DFT results

Mn2VO6 (space group P42/mnm) was studied in r²SCAN+U, where its conventional cell volume equals 171.0 Å³ and its number of formula units Z equals 2.

Within r²SCAN+D4, BiSc3Te2 (space group R-3m) is found to have a conventional cell volume (hexagonal axes) of 466.9 Å³, a number of atoms in the cell of 18 and a volume per atom of 25.94 Å³.

Within DFT (r2SCAN), InCr4S8 (space group F-43m) is found to have a volume of the conventional unit cell (Z = 4) of 1022 Å³.

Within DFT (r2SCAN), Mn4SnS8 (space group R-3m) is found to have a unit-cell volume (hexagonal axes) of 804.2 Å³ and a number of formula units Z of 3.

Within PBEsol+D3(BJ), In5AlN6 (space group P3m1) is found to have a cell volume of 175.6 Å³ and a number of atoms in the cell of 12.

Nb (space group Im-3m) was studied in DFT (r2SCAN), where its volume of the unit cell (2 atoms) equals 35.89 Å³ and its volume per atom equals 17.95 Å³.

Within PET-MAD-S 1.6 (machine-learned potential), Cu2InAlSe4 (space group Fmm2) is found to have a unit cell volume of 736.8 Å³ and a number of formula units Z of 4.

Within DFT (PBEsol), ZrCrB (space group P4/nmm) is found to have a cell volume of 75.34 Å³ and a number of atoms in the cell of 6.

Within PET-OMAD-S (machine-learned potential), chalcopyrite AgAlS2 is found to have a unit-cell volume of 331.1 Å³ and a number of atoms in the cell of 16.

C8H20Cu3N2O14P4 (space group P-1) was studied in r²SCAN+rVV10, where its conventional cell volume equals 469.7 Å³, its number of formula units Z equals 1 and its volume per atom equals 9.210 Å³.

Within r²SCAN+rVV10, AlPSe4 (space group P-42c) is found to have a conventional cell volume (12 atoms) of 330.5 Å³.

Within r²SCAN+rVV10, Zn2TeSe (space group P-4m2) is found to have a unit cell volume of 100.8 Å³ and a number of formula units Z of 1.

HfTiIn2 (space group P4/mmm) was studied in DFT (r2SCAN), where its unit cell volume equals 81.16 Å³, its number of atoms in the cell equals 4 and its volume per atom equals 20.29 Å³.

Mo2VSi3 (space group Amm2) was studied in r²SCAN+SOC, where its volume of the unit cell (Z = 2) equals 164.4 Å³ and its volume per atom equals 13.70 Å³.

Mn3Cr2S8 (space group Imm2) was studied in DFT (r2SCAN), where its volume of the conventional unit cell equals 490.9 Å³, its number of formula units Z equals 2 and its volume per atom equals 18.88 Å³.

Ba3ZrPb2O9 (space group P-3m1) was studied in DFT (PBEsol), where its cell volume equals 228.8 Å³, its number of atoms in the cell equals 15 and its volume per atom equals 15.25 Å³.